Calculated properties

r2SCAN+rVV10 with HSE06 band edges run on bismuth oxybromide/PtSTe vdW heterojunction (remark: this method failed a lab check: barrier for holes) finished: hole barrier from the lower sheet into the upper = 2.95 eV
r2SCAN+rVV10 with HSE06 band edges run on zirconium nitride bromide/phosphorene vdW heterojunction (remark: this method failed a lab check: barrier for holes) finished: hole barrier from the lower sheet into the upper = 1.61 eV
r2SCAN+rVV10 with HSE06 band edges run on molybdenum sulfide selenide/WSTe vdW heterojunction (remark: unreliable, as it has next to no gap; this method failed a lab check: barrier for holes) finished: hole barrier from the lower sheet into the upper = 1.43 eV
r2SCAN+rVV10 with HSE06 band edges run on aluminum oxychloride/PtSSe vdW heterojunction (remark: this method failed a lab check: barrier for holes) finished: hole barrier from the lower sheet into the upper = 2.92 eV
r2SCAN+rVV10 with HSE06 band edges run on SrFI/In2Se3-oct vdW heterojunction (remark: this method failed a lab check: barrier for holes) finished: hole barrier from the lower sheet into the upper = 0.327 eV
r2SCAN+rVV10 with HSE06 band edges run on In2Se3-oct/SnSb2Te4 vdW heterojunction (remark: unreliable, as it has next to no gap; this method failed a lab check: barrier for holes) finished: hole barrier from the lower sheet into the upper = 1.69 eV
r2SCAN+rVV10 with HSE06 band edges run on MoTeS/tungsten ditelluride vdW heterojunction (remark: unreliable, as it has next to no gap; this method failed a lab check: barrier for holes) finished: hole barrier from the lower sheet into the upper = 1.36 eV
r2SCAN+rVV10 with HSE06 band edges run on MgAl2Se4/bismuth selenide vdW heterojunction (remark: unreliable, as it has next to no gap; this method failed a lab check: barrier for holes) finished: hole barrier from the lower sheet into the upper = -0.952 eV
r2SCAN+rVV10 with HSE06 band edges run on PtTeSe/tungsten ditelluride vdW heterojunction (remark: this method failed a lab check: barrier for holes) finished: hole barrier from the lower sheet into the upper = 0.680 eV
r2SCAN+rVV10 with HSE06 band edges run on WSTe on MoSeTe (remark: this method failed a lab check: barrier for holes) finished: hole barrier from the lower sheet into the upper = -0.360 eV
r2SCAN+rVV10 with HSE06 band edges run on SnS on GaSe (remark: this method failed a lab check: barrier for holes) finished: hole barrier from the lower sheet into the upper = -1.271 eV
r2SCAN+rVV10 with HSE06 band edges run on indium monoselenide/WTeSe vdW heterojunction (remark: this method failed a lab check: barrier for holes) finished: hole barrier from the lower sheet into the upper = 1.021 eV
r2SCAN+rVV10 with HSE06 band edges run on cadmium bromide/CdPSe3 vdW heterojunction (remark: this method failed a lab check: barrier for holes) finished: hole barrier from the lower sheet into the upper = 1.70 eV
r2SCAN+rVV10 with HSE06 band edges run on ZrSSe/zirconium disulfide vdW heterojunction (remark: this method failed a lab check: barrier for holes) finished: hole barrier from the lower sheet into the upper = -0.655 eV
r2SCAN+rVV10 with HSE06 band edges run on SnSb2Te4 on SnSe2 (remark: unreliable, as it has next to no gap; this method failed a lab check: barrier for holes) finished: hole barrier from the lower sheet into the upper = -1.327 eV
r2SCAN+rVV10 with HSE06 band edges run on PtTeS/arsenene vdW heterojunction (remark: this method failed a lab check: barrier for holes) finished: hole barrier from the lower sheet into the upper = 0.468 eV